First-principles data

Crystal  Space group  Functional  Result
Ni9CuSn2  No. 123  r2SCAN + SOC  orbital magnetic moment of copper with spins along c 0.005 Bohr magnetons; Cu orbital magnetic moment (spin quantization axis along a) 0.003 Bohr magnetons
LiGdPdSn  No. 216  r2SCAN + SOC  orbital moment μ_L of Pd with magnetisation parallel to [1 −1 1] 0.006 Bohr magnetons; orbital moment μ_L of Pd with magnetisation parallel to [110] 0.001 Bohr magnetons
Co2NiInN  P4/mmm  r2SCAN + SOC  orbital magnetic moment of nickel with spins along c 0.006 Bohr magnetons; orbital magnetic moment of nitrogen with spins along c 0.005 Bohr magnetons; Co orbital magnetic moment (spin quantization axis along a) 0.036 Bohr magnetons; Ni orbital magnetic moment (spin quantization axis along a) -0.010 Bohr magnetons; N orbital magnetic moment (spin quantization axis along a) 0.002 Bohr magnetons
CsPbCrCl6  No. 149  r2SCAN + SOC  m_orb(Cr) for M ∥ [0.09 0 1] -0.022 Bohr magnetons; orbital moment μ_L of Cr with magnetisation parallel to [120] -0.022 Bohr magnetons
Cu3Au-type VPt3  -  r2SCAN + SOC  V orbital magnetic moment (spin quantization axis along a) 0.017 Bohr magnetons; Pt orbital magnetic moment (spin quantization axis along a) 0.045 Bohr magnetons
ScCo4Sn6  No. 121  r2SCAN + SOC  orbital magnetic moment of cobalt with spins along c 0.021 Bohr magnetons; Co orbital magnetic moment (spin quantization axis along a) 0.020 Bohr magnetons
CrNiRh  No. 44  r2SCAN + SOC  orbital magnetic moment of nickel with spins along c 0.017 Bohr magnetons
MnRh2Ir  I4/mmm  r2SCAN + SOC  orbital magnetic moment of iridium with spins along c 0.097 Bohr magnetons; Ir orbital magnetic moment (spin quantization axis along a) 0.098 Bohr magnetons
VWPt4  P4/mmm  r2SCAN + SOC  V orbital magnetic moment (spin quantization axis along a) 0.043 Bohr magnetons
MnSi2  P4/mmm  r2SCAN + SOC  orbital magnetic moment of manganese with spins along c 0.005 Bohr magnetons
VFe2Pt6  Fmmm  r2SCAN + SOC  orbital magnetic moment of vanadium with spins along c 0.075 Bohr magnetons; V orbital magnetic moment (spin quantization axis along a) 0.068 Bohr magnetons
YCo2AsN  No. 63  r2SCAN + SOC  Co orbital magnetic moment (spin quantization axis along a) 0.047 Bohr magnetons; N orbital magnetic moment (spin quantization axis along a) 0.002 Bohr magnetons
V5Mo4Ni  No. 123  r2SCAN + SOC  orbital magnetic moment of nickel with spins along c 0.023 Bohr magnetons; Ni orbital magnetic moment (spin quantization axis along a) 0.020 Bohr magnetons
VCr2Si6  No. 21  r2SCAN + SOC  V orbital magnetic moment (spin quantization axis along b) 0.004 Bohr magnetons; V orbital magnetic moment (spin quantization axis along a) 0.006 Bohr magnetons; Cr orbital magnetic moment (spin quantization axis along a) 0.004 Bohr magnetons
VMnCoGe  No. 216  r2SCAN + SOC  orbital magnetic moment of cobalt with spins along c 0.047 Bohr magnetons; Co orbital magnetic moment (spin quantization axis along a) 0.043 Bohr magnetons
TaNb14Fe  P4/mmm  r2SCAN + SOC  orbital magnetic moment of tantalum with spins along c -0.001 Bohr magnetons; Ta orbital magnetic moment (spin quantization axis along a) -0.004 Bohr magnetons